Cd2GeSe4 (No. 121); r2SCAN+rVV10; calculated band gap 1.80 eV